Simulation summary

LaCuO3 (Pm-3m) by r²SCAN (remark: has imaginary modes; without LO-TO splitting) → highest Γ-point phonon frequency 629 cm-1
ordered In0.5Al0.5N (I-42d), under uniaxial strain of -1.5% in the [001] direction by r²SCAN → total energy per atom referenced to zero strain 1.137 meV atom⁻¹, axial stress under uniaxial loading (tensile positive) -1.783 GPa